r²SCAN+rVV10 gives La3CTe (Pnma) a distance to the convex hull of 0.0 meV/atom, a cohesive energy E_c of 5.46 eV per atom, a total DOS at the Fermi energy of 0.39 per eV per atom, an unrenormalized Sommerfeld coefficient γ_0 of 4.60 mJ/(mol K²), a density of 6.67 g/cm^3 and a ΔH_f (incl. SOC) of -0.883 eV per atom.